Calculated properties

With LAK, we obtain for RuIr4Co3 in P2 (remark: doubtful) a unit cell volume of 110.8 Å³ and a number of atoms in the cell of 8. Calculations on RbNaMg2P2 in P4mm with r2SCAN+D4 yield a unit cell volume of 149.4 Å³ and a number of formula units Z of 1. Calculations on Pb4Se3S in Pm-3m with rSCAN yield a unit cell volume of 228.8 Å³ and a number of formula units Z of 1. With DFT-PBE, we obtain for zinc-blende TiC a unit cell volume (Z = 4) of 105.8 Å³ and a volume per atom of 13.22 Å³. With DFT-HSE06, we obtain for ScZrGa4 in F-43m a unit cell volume of 413.0 Å³ and a number of formula units Z of 4. With r2SCAN+U, we obtain for Sr2CuWO6 in I4/m a unit cell volume of 248.8 Å³ and a number of atoms in the cell of 20. Calculations on α-BeO with SevenNet-0 (machine-learned potential) yield a unit cell volume of 28.03 Å³ and a number of atoms in the cell of 4. Calculations on L12 LiAl3 with DFT-r2SCAN yield a unit cell volume of 64.04 Å³ and a number of atoms in the cell of 4. Calculations on BaNi2Cl6 in P-1 with r2SCAN+U yield a unit cell volume (36 atoms) of 934.6 Å³ and a volume per atom of 25.96 Å³. Calculations on LaCoIn5 in P4/mmm with vdW-DF-C09 yield a unit cell volume (Z = 1) of 161.0 Å³ and a volume per atom of 22.99 Å³. Calculations on K2InBiI6 in R3 with DFT-r2SCAN yield a unit cell volume (hexagonal axes, Z = 3) of 1423 Å³. Calculations on LaRuIrAsP in Imm2 with r2SCAN+SOC yield a unit cell volume (Z = 2) of 187.1 Å³ and a volume per atom of 18.71 Å³.